DFT results

## Ba3MnFe2O8 (P-3m1)
hybrid DFT (HSE06) results
calculated band gap: 2.41 eV

## BaAu5Ge2 (Immm)
DFT (r2SCAN) results
calculated E_gap with SO coupling: 0.00 eV

## MgPd5Ag4 (P4/mmm)
DFT (r2SCAN) results
reflectance (λ = 450 nm): 53 %
reflectance (λ = 550 nm): 60 %
reflectance (λ = 633 nm): 61 %
reflectance (λ = 650 nm): 61 %

## BaYSe2F (P4/mmm), electron transport
r2SCAN with spin–orbit coupling results
Seebeck coefficient at 600 K and a carrier concentration of 1e+18 cm⁻³: -488 uV/K
Seebeck coefficient at 600 K and a carrier concentration of 1e+19 cm⁻³: -293 uV/K
Seebeck coefficient at 600 K and a carrier concentration of 1e+20 cm⁻³: -123 uV/K